With DFT-PBE, we obtain for tetragonal Ba2 Nb1 O6 Y1 in P4/mmm a unit cell volume of 155.6 Å³ and a number of formula units Z of 1.

With r2SCAN+D4, we obtain for trigonal O6 Ra1 Sb2 in P$\bar{3}$1m a volume of the unit cell of 146.6 Å³, a number of formula units Z of 1 and a volume per atom of 16.29 Å³.

With MACE-MPA-0 (machine-learned potential), we obtain for monoclinic Ca3 N6 Ti1 Zr2 in C2/m a conventional cell volume of 309.6 Å³, a number of formula units Z of 2 and a volume per atom of 12.90 Å³.

With DFT (r2SCAN), we obtain for trigonal Li13 N5 Ni2 in P$\bar{3}$m1 a cell volume (Z = 1) of 215.0 Å³.

With DFT-PBEsol, we obtain for triclinic Co10 Cr1 Ti1 in P1 (remark: doubtful) a volume of the conventional unit cell of 127.4 Å³ and a number of formula units Z of 1.

Calculations on rhombohedral Al2 Ta3 W3 in R32 with PET-OMAD-S (machine-learned potential) yield a cell volume V (hexagonal axes, 24 atoms) of 386.0 Å³ and a volume per atom of 16.08 Å³.

Calculations on trigonal Al1 O3 Y1 in P3m1 with DFT-PBE yield a unit cell volume of 63.06 Å³ and a number of atoms in the cell of 5.

With r2SCANh, we obtain for monoclinic Hg1 O32 Sn8 Sr15 in Pm a unit cell volume (56 atoms) of 825.4 Å³.